First-principles data

Q: What does HSE06+D3 give for ZnBeSi2N4 (I-4)?
A: The unit cell volume (16 atoms) is 144.6 Å³.

Task: estimate the r2SCAN+U result for Li2CoIO6 (P-1).
Answer: unit-cell volume 98.70 Å³ and number of formula units Z 1

Q: What does PET-MAD-S 1.6 (machine-learned potential) give for gallium antimonide?
A: The unit cell volume (8 atoms) is 231.3 Å³ and the volume per atom is 28.92 Å³.

Task: estimate the r2SCAN result for rhombohedral iron(III) fluoride.
Answer: unit-cell volume (hexagonal axes) 307.9 Å³ and number of formula units Z 6

Q: What does PBEsol give for V6Ru7 (R-3m)?
A: The unit cell volume (hexagonal axes) is 512.8 Å³, the number of atoms in the cell is 39 and the volume per atom is 13.15 Å³.

Task: estimate the PET-OMat-S (machine-learned potential) result for CaRh5 (P6/mmm).
Answer: cell volume V (6 atoms) 103.0 Å³

Q: What does HSE06 give for geikielite (magnesium titanate)?
A: The volume of the unit cell (hexagonal axes, 30 atoms) is 305.4 Å³.

Q: What does r2SCAN+rVV10 give for NbPd3Te3 (P21/m)?
A: The unit cell volume is 305.8 Å³ and the number of atoms in the cell is 14.

Q: What does r2SCAN+rVV10 give for In4SnS7 (Pmn21)?
A: The unit-cell volume is 658.8 Å³ and the number of formula units Z is 2.

Task: estimate the PBEsol result for Rb2Ag2TiSe4 (C222).
Answer: unit-cell volume (Z = 2) 500.0 Å³

Q: What does GFN1-xTB (tight binding) give for InGa3O6 (Cm)?
A: The unit cell volume is 250.9 Å³, the number of formula units Z is 2 and the volume per atom is 12.55 Å³.

Task: estimate the r2SCAN result for ScTi2AsO6 (R3).
Answer: unit cell volume (hexagonal axes, 30 atoms) 358.3 Å³